crystal  space group  theory  remark  result
Tl2FeSe2  Ibam  DFT-HSE06  not the ground state  cell volume 582.8 Å³; number of formula units Z 4
epsilon-InSe  P-6m2  DFT (LDA)  -  cell volume 225.7 Å³; number of formula units Z 4
Au2Ag3Pd3In2  Pm  DFT-PBEsol  -  cell volume 169.9 Å³; number of atoms in the cell 10
Pt4TeSe3  P-42m  DFT-r2SCAN  -  cell volume 183.0 Å³; number of formula units Z 1
scheelite-type BaWO4  I4_1/a  DFT-r2SCAN  -  cell volume (Z = 4) 404.7 Å³
BaAl2HfO6  R32  DFT-PBE  -  cell volume (hexagonal axes) 335.7 Å³; number of formula units Z 3; volume per atom 11.19 Å³
Rh3P3I5Br  P31m  rVV10  -  cell volume 312.2 Å³; number of atoms in the cell 12
Y2Cu3AlGa  Cm  GAM  -  cell volume 260.6 Å³; number of formula units Z 2
BeGa2SiN4  I-42m  DFT-r2SCAN  -  cell volume (Z = 2) 157.6 Å³
TiMoCN  R3m  DFT-PBE  -  cell volume (hexagonal axes) 121.1 Å³; number of atoms in the cell 12
CsCd2Se3  P21  r2SCAN+rVV10  -  cell volume 774.2 Å³; number of formula units Z 4
NbNiSi4  F222  DFT-PBE  -  cell volume 333.4 Å³; number of atoms in the cell 24